With PBEsol, we obtain for MnGaP2O8 (C2) (fixed AlGaP2O8 cell) a net magnetization of 0.33 μB/atom. With HSEsol, we obtain for Zr2CrMnCo2 (Cmcm) a net magnetization of 1.05 μB/atom. Calculations on Sr3Ti2O7 (P4/mmm) with r2SCAN yield a net magnetization of 0.00 μB/atom. With r2SCAN, we obtain for RaVS3 (Cmc21) a net magnetization of 0.20 μB/atom. With PBEsol, we obtain for CoNi2Cu5 (C2/m) a net magnetization of 0.29 μB/atom. With r²SCAN+rVV10, we obtain for Hf3NbRe3Os (P4mm) a net magnetization of 0.00 μB/atom. With revTPSS, we obtain for PdCu3Be4 (I4/mmm) a net magnetization of 0.00 μB/atom. With rVV10, we obtain for Co4In3Ge (Pmmm) a net magnetization of 0.25 μB/atom. Calculations on Zr5TaN6 (C2/m) with r2SCAN yield a net magnetization of 0.00 μB/atom. With r²SCAN+U+rVV10, we obtain for CrSbI6 (C2) a net magnetization of 0.38 μB/atom. Calculations on Pd14CuAl (Amm2) with r2SCAN yield a net magnetization of 0.20 μB/atom. With r2SCAN, we obtain for FeZn6 (Fm-3m) a net magnetization of 0.00 μB/atom. With r2SCAN, we obtain for Zr5B4 (Immm) (remark: the magnetic order is undecided) a net magnetization of 0.08 μB/atom. Calculations on Ca3Ga3SbSi2O14 (P321) with r2SCAN yield a net magnetization of 0.00 μB/atom. With r2SCAN, we obtain for Hf2MnGa (P4/mmm) a net magnetization of 0.00 μB/atom. Calculations on CdMnSn (P4/nmm) with r²SCAN+rVV10 (remark: not the ground state) yield a net magnetization of 0.00 μB/atom. Calculations on Ti4FeCo (P4/mmm) with r2SCAN yield a net magnetization of 0.19 μB/atom. With r2SCAN, we obtain for BeGeAs2 (I-42d) a net magnetization of 0.00 μB/atom. Calculations on CrFe2Pt (P4/mmm) with r2SCAN yield a net magnetization of 0.48 μB/atom. Calculations on BaCdP (C2/m) with r2SCAN yield a net magnetization of 0.00 μB/atom. Calculations on Fe5Co2Pt2Ni (P4mm) (biaxially strained by -2.4% in the (100) plane) with PBEsol yield a net magnetization of 1.84 μB/atom. Calculations on BaWO4 (P21/c) with r²SCAN+U yield a net magnetization of 0.00 μB/atom. Calculations on Nb2Mn21C6 (Fm-3m) with r2SCAN yield a net magnetization of 0.45 μB/atom. With r²SCAN+U+rVV10, we obtain for KTlFe2I8 (C2/m) a net magnetization of 0.00 μB/atom. Calculations on MnTiVSe4 (Cm) with r2SCAN yield a net magnetization of 0.00 μB/atom. Calculations on Ba2CaRuSe6 (C2/m) with HSE06 yield a net magnetization of 0.00 μB/atom. With r2SCAN, we obtain for Sc2MoC2N (P63/mmc) a net magnetization of 0.00 μB/atom. With r2SCAN, we obtain for Mg2Pt3O8 (P63mc) a net magnetization of 0.00 μB/atom. Calculations on CaFeSbO5 (C2/c) with r²SCAN+U yield a net magnetization of 0.00 μB/atom. Calculations on Li2SiSe3 (Cc) with r²SCAN+rVV10 yield a net magnetization of 0.00 μB/atom. With r2SCAN, we obtain for LaCeCu2O2Te2 (P4mm) a net magnetization of 0.00 μB/atom. Calculations on U2N3 (P-3m1) with r2SCAN yield a net magnetization of 0.60 μB/atom.